First-principles data

At the HSE06 level, orthorhombic LiSmEu2O4 (Pnma, no. 62) (remark: 4f levels left out) shows a theoretical direct gap E_g^dir of 0.81 eV.

According to r²SCAN+rVV10, monoclinic Bi2ZnFeTe5 (P2/m, no. 10) has a theoretical direct gap E_g^dir of 0.46 eV.

At the HSE06 level, monoclinic C8H12N2S4 (P21/c, no. 14) shows a theoretical direct gap E_g^dir of 4.85 eV and a theoretical band gap including spin-orbit coupling of 4.85 eV.

According to r²SCAN+rVV10, triclinic FeHfNS2 (P-1, no. 2) has a theoretical direct gap E_g^dir of 0.33 eV.

At the HSE06 level, Li2Ba2ThSe5 (C2/m) shows a theoretical direct gap E_g^dir of 2.47 eV, a theoretical band gap including spin-orbit coupling of 2.08 eV and a theoretical direct gap E_g,dir with spin-orbit coupling included of 2.43 eV.

At the HSE06 level, tetragonal Ba2LuCuO4 (P4/mmm, no. 123) shows a theoretical direct gap E_g^dir of 3.38 eV and a theoretical band gap including spin-orbit coupling of 3.12 eV.

At the HSE06 level, trigonal GdAg2InO4 (P-3m1, no. 164) shows a theoretical direct gap E_g^dir of 2.02 eV.

According to r²SCAN+rVV10, monoclinic FrAgCl4 (C2/c, no. 15) has a theoretical direct gap E_g^dir of 1.25 eV, a theoretical band gap including spin-orbit coupling of 1.21 eV and a theoretical direct gap E_g,dir with spin-orbit coupling included of 1.22 eV.

According to r²SCANh, orthorhombic hafnium titanate (P21212, no. 18) has a theoretical direct gap E_g^dir of 4.04 eV, a theoretical band gap including spin-orbit coupling of 4.03 eV, a mass density of 7.20 g cm⁻³ and an energy relative to competing phases of 47 meV/atom. In the lab, HfTiO4 (Pbcn) shows a density of 7.21 g/cm³. In the lab, HfTiO4 (orthorhombic, Pbcn) shows an optical gap of 3.42 eV (film, annealed, indirect allowed transition, XPS Hf:Ti 0.38:0.62, optical absorption).

According to HSE06, monoclinic Th2CBr3 (C2/m, no. 12) has a theoretical direct gap E_g^dir of 0.84 eV, a theoretical band gap including spin-orbit coupling of 0.27 eV and a theoretical direct gap E_g,dir with spin-orbit coupling included of 0.82 eV.

At the r²SCAN+U level, triclinic Li2Cr3(P2O7)2 (P-1, no. 2) shows a theoretical direct gap E_g^dir of 2.82 eV.

At the HSE06 level, triclinic C9H16B10N2 (P-1, no. 2) shows a theoretical direct gap E_g^dir of 4.79 eV and a theoretical band gap including spin-orbit coupling of 4.77 eV.

According to HSE06, monoclinic RbTlGe2Te3 (C2, no. 5) has a theoretical direct gap E_g^dir of 1.67 eV and a theoretical band gap including spin-orbit coupling of 1.26 eV.

At the DD-RSH-CAM level, rhombohedral boron carbide (using the r²SCAN-relaxed structure) shows a theoretical direct gap E_g^dir of 2.70 eV. Experimentally, B4C (R-3m) has a band gap of 2.0 eV (icosahedral).

At the HSE06 level, CaFe3Si2O8(OH) (P21/c) shows a theoretical direct gap E_g^dir of 1.67 eV.

At the r2SCAN level, BaTiN2 (P4/nmm) shows a theoretical direct gap E_g^dir of 1.20 eV.

At the HSE06 level, tetragonal Cu2CdCl4 (I-42m, no. 121) shows a theoretical direct gap E_g^dir of 2.54 eV, a mass density of 3.65 g cm⁻³ and an energy relative to competing phases of 21 meV/atom.

According to HSE06, tetragonal RbInSnCl4 (I4mm, no. 107) has a theoretical direct gap E_g^dir of 2.06 eV, a theoretical band gap including spin-orbit coupling of 1.84 eV and a theoretical direct gap E_g,dir with spin-orbit coupling included of 1.84 eV.

At the HSE06 level, CaMg2WN4 (Pmn21) shows a theoretical direct gap E_g^dir of 4.61 eV, a theoretical band gap including spin-orbit coupling of 4.39 eV and a theoretical direct gap E_g,dir with spin-orbit coupling included of 4.60 eV.

At the r2SCAN level, CsLi6BiO6 (R-3m) shows a theoretical direct gap E_g^dir of 2.29 eV and a theoretical band gap including spin-orbit coupling of 2.33 eV.

At the HSE06 level, tetragonal Cs2SrPa2S7 (I4/mmm, no. 139) shows a theoretical direct gap E_g^dir of 2.38 eV, a theoretical band gap including spin-orbit coupling of 2.03 eV and a theoretical direct gap E_g,dir with spin-orbit coupling included of 2.26 eV.

According to HSE06, α-lithium aluminum oxide has a theoretical direct gap E_g^dir of 8.56 eV.

According to HSE06, hexagonal SrTa4O11 (P6322, no. 182) has a theoretical direct gap E_g^dir of 5.23 eV, a theoretical band gap including spin-orbit coupling of 4.90 eV, a mass density of 7.85 g cm⁻³ and an energy relative to competing phases of -17 meV/atom.

According to HSE06, tetragonal Cu2ZrSb2O4Se2 (I4/mmm, no. 139) has a theoretical direct gap E_g^dir of 1.13 eV, a theoretical band gap including spin-orbit coupling of 0.41 eV and a theoretical direct gap E_g,dir with spin-orbit coupling included of 1.00 eV.